DFT results

formula, symmetry, functional, result
cubic Ba2TiNbO6 (barium titanium niobium oxide), Fm-3m, GGA-PBEsol, unit cell volume 523.3 Å³; number of atoms in the cell 40; volume per atom 13.08 Å³
monoclinic BiCdSe2I, C2/m, r²SCAN+rVV10, volume of the unit cell 582.4 Å³; number of formula units Z 4
MnNi3Al4, Pmmm, r²SCAN, conventional cell volume (Z = 1) 97.28 Å³
trigonal ordered Sn0.25Ge0.75Pb2, P3m1, PET-MAD-S 1.6 (machine-learned potential), unit cell volume (12 atoms) 434.5 Å³